Simulation summary

Cs3La3S5Te in Cm / TM / unit cell volume (Z = 2) 807.6 Å³